Computed values

Crystal, Space group, System, Method, Remark, Result, experiment
CrB-structured NbB (111) with a Zn (0001) overlayer, -, -, r2SCAN+rVV10, -, "work of separation (WoS) 2.59 J m-2; effective work of adhesion min(W_sep, 2γ_metal) 1.15 J m-2; wetting angle 0 °; interface spacing 1.89 Å", -
hexagonal InY2, P63/mmc, -, r²SCAN, -, "u_rms,∥c(Y, 298 K) 0.105 Å; u_rms of Y perpendicular to c at 298 K 0.107 Å; u_rms,∥c(In, 298 K) 0.105 Å; u_rms of In perpendicular to c at 298 K 0.099 Å", -
orthorhombic WAlO4, Cmmm, -, PBEsol+U, -, ε_∞ 4.76; ε_ion 17.3; refractive index n 2.18; double refraction 0.300; below-gap reflectance 0.138; α_e 8.07 Å³ per formula unit, -
RhPt4In, C2/m, -, r²SCAN, -, mean Bader effective charge Q_B of Rh 0.09 e; mean Bader effective charge Q_B of Pt -0.30 e; mean Bader effective charge Q_B of In 1.10 e, -
Y7MnBr12, R-3, -, r2SCAN+rVV10, -, manganese electric field gradient (V_zz) -0.026 ×10²¹ V/m²; manganese electric field gradient (EFG) asymmetry parameter 0.00; Mn quadrupolar coupling magnitude 0.209 MHz; highest-frequency Mn NQR line 0.063 MHz, -
tetragonal AlPdTa, I4mm, -, WC, -, ΔE_f -0.54 eV atom⁻¹, -
orthorhombic La4O4Se2S, Amm2, -, r2SCAN + spin-orbit coupling, -, undoped conductivity σ divided by scattering time τ at 900 K 8.7e-05 ×10¹⁸ per Ω m s, -
monoclinic Sr5BaSSe3Te2, Cm, under uniaxial strain of -0.8% in the [100] direction, GGA-PBEsol, -, wavenumber of the lowest-lying optical phonon at the Brillouin zone centre (negative if imaginary) 48.22 cm⁻¹, -
rhombohedral GaNi2Co2, R-3m, -, r²SCAN, -, distance between nearest cobalt atoms 2.41 Å; Co–Ga nearest-neighbor distance 2.44 Å; Ni–Ga nearest-neighbor distance 2.44 Å, -
orthorhombic IrNiMnV, Pmmm, -, r²SCAN, -, elastic stiffness C44 156 GPa; elastic stiffness C55 142 GPa; elastic stiffness C66 111 GPa, -
tetragonal SnAl2SrO6, P4/mmm, -, mBEEF, -, calculated VBM–CBM gap 0.00 eV, -
orthorhombic AgIrY3, Fmmm, -, r²SCAN, -, modulus of rigidity 16.0 GPa; Young's modulus E 44.7 GPa; Poisson's ratio ν 0.40; density 7.69 g cm⁻³; incompressibility K 71.2 GPa; universal anisotropy index A^U 3.8, -
film of Hf (0001) on Pt6Si5 (001), -, -, r2SCAN+rVV10, -, work of interfacial separation 4.57 J m-2; minimum interfacial distance 2.66 Å; contact potential difference Φ(Hf) − Φ(Pt6Si5) -0.471 eV, -
cubic Fe2LaBaO6, Fm-3m, -, HSE, -, highest Fe on-site moment magnitude within atom-centered spheres 3.78 μ_B; highest O on-site moment magnitude within atom-centered spheres 0.12 μ_B, -
Mn2Fe4PdNi5, P2/m, "Cr substituting for Mn, 1 in 4", r²SCAN, doubtful, substitutional energy 0.79 eV, -
Fm-3m Ni(100) on I41/amd TiO2(112), -, -, r2SCAN+rVV10 with HSE06 band edges, this method failed a lab check: a barrier's change between two metals on one substrate, electron barrier height 0.25 eV; hole barrier height 3.35 eV, "Ni on TiO2 (rutile): Schottky barrier for electrons 1.1 eV (film, 298 K, effective barrier, thermally grown oxide on Ti, current-voltage)"